Computed values

cubic AlPrO3 / MS-PBEl (remark: other calculations of this phase find no net moment) / M_tot per f.u.: 2.0 Bohr magnetons